Calculated properties

Compound & Symmetry & Method & Result \\
\hline
hexagonal intermetallic La$_3$Ir$_2$In$_4$ & P-6 & DFT-r2SCAN & nearest neighbours (Ir–In) 2.82 Å; nearest neighbours (La–Ir) 3.02 Å; nearest neighbours (In–In) 3.07 Å \\
Ca3Ni6PdB2 & R-3m & DFT-r2SCAN & nearest neighbours (Ni–B) 1.99 Å; nearest neighbours (Ni–Pd) 2.69 Å; nearest neighbours (Ca–Ni) 2.89 Å; nearest neighbours (Ca–Pd) 3.00 Å \\